{"formula": "monoclinic Ca1 Cr1 Nb1 O6 Sr1", "sg": "Pc", "xc": "r2SCAN+U", "phonon mean free path at 50% cumulative lattice thermal conductivity at 600 K (BTE, r2SCAN+U) [nm]": 18.7, "relative weight of four-phonon processes in the scattering of heat-conducting phonons at 600 K (r2SCAN+U Boltzmann transport) [%]": 16.2}